Simulation summary

MnOs₆Ga in #187 by DFT (r2SCAN) -> conventional cell volume (8 atoms) 109.1 Å³
Pd₃Te₃Se in #8 by HISS -> conventional cell volume (Z = 2) 310.6 Å³, volume per atom 22.18 Å³
K2Cu2NiO4 in C2/m by DFT (r2SCAN) -> conventional cell volume (18 atoms) 279.0 Å³, volume per atom 15.50 Å³
NbOsIr₂ in #123 by DFT (r2SCAN) -> conventional cell volume 59.28 Å³, number of atoms in the cell 4
Cd₄Zn₂S₃Te₃ in #8 by PET-OMat-S (machine-learned potential) -> conventional cell volume 688.2 Å³, number of formula units Z 2
Cs₄Sn₂Te₇ in #15 by r2SCAN+rVV10 -> conventional cell volume 2369 Å³, number of atoms in the cell 52
LaSBr in #129 by r2SCAN+D3(BJ) -> conventional cell volume (Z = 2) 173.8 Å³
AuAsF₆ in #166 by DFT (r2SCAN) -> conventional cell volume (hexagonal axes, Z = 3) 311.0 Å³
TaSiO₄ in #143 by DFT (r2SCAN) -> conventional cell volume (Z = 6) 506.5 Å³
InF in Cmcm by optB86b-vdW -> conventional cell volume (Z = 4) 170.2 Å³
CaV₄O₉ in #85 by r2SCAN+U -> conventional cell volume 345.5 Å³, number of formula units Z 2
Heusler Co2TiSn in Fm-3m by DFT (r2SCAN) -> conventional cell volume 222.1 Å³, number of atoms in the cell 16
W2CoPt in Pmm2 by optB86b-vdW -> conventional cell volume 57.01 Å³, number of formula units Z 1
YRhAl2 in Cmcm by DFT (r2SCAN) -> conventional cell volume 301.4 Å³, number of atoms in the cell 16
Ti₄Cu₂C₂N in #164 by DFT (r2SCAN) -> conventional cell volume 103.5 Å³, number of atoms in the cell 9
bridgmanite (MgSiO₃) in #62 by DFT-PBEsol -> conventional cell volume (Z = 4) 163.8 Å³, volume per atom 8.188 Å³
Sc₂NiAl₄Ge₂ in #139 by DFT (r2SCAN) -> conventional cell volume (Z = 2) 303.5 Å³
NiAlIn in #216 by MACE-MPA-0 (machine-learned potential) -> conventional cell volume (12 atoms) 212.8 Å³
Y₄Sb₃Te in #47 by r2SCAN+rVV10 -> conventional cell volume (Z = 1) 235.1 Å³
Fe2PdAlC in P4/mmm by DFT (LDA) (remark: doubtful) -> conventional cell volume (5 atoms) 55.14 Å³
Ba₄Sr₆PdPt in #12 by HISS -> conventional cell volume 1254 Å³, number of formula units Z 2
La₅Sc₄ in #139 by DFT (r2SCAN) -> conventional cell volume (Z = 2) 574.6 Å³, volume per atom 31.92 Å³
GdSb₁₈As₅S₃₆ in #1 by r2SCAN+rVV10 -> conventional cell volume 1450 Å³, number of atoms in the cell 60, volume per atom 24.17 Å³
NaCd3SeI5 in Cm by hybrid DFT (HSE06) -> conventional cell volume 837.0 Å³, number of formula units Z 2
Mg₄RhPt₆Si₆ in #229 by DFT (r2SCAN) -> conventional cell volume (34 atoms) 513.4 Å³
La4Al3 in R-3 by PET-OMAD-S (machine-learned potential) -> conventional cell volume (hexagonal axes) 1121 Å³, number of atoms in the cell 42, volume per atom 26.70 Å³
Y₄RhGa₁₂ in #229 by DFT (r2SCAN) -> conventional cell volume (34 atoms) 627.3 Å³, volume per atom 18.45 Å³
LaCoNi₂ in #166 by DFT (r2SCAN) -> conventional cell volume (hexagonal axes) 549.4 Å³, number of atoms in the cell 36
Mo₂BC in #63 by SCAN -> conventional cell volume 164.3 Å³, number of atoms in the cell 16, volume per atom 10.27 Å³
LiMgHgAs in F-43m by hybrid DFT (HSE06) -> conventional cell volume (Z = 4) 307.6 Å³
Zr₄W₃Re₅ in #6 by DFT (r2SCAN) -> conventional cell volume (12 atoms) 213.6 Å³, volume per atom 17.80 Å³
Ti₃Rh₂Zn in #123 by DFT (r2SCAN) -> conventional cell volume (Z = 1) 89.40 Å³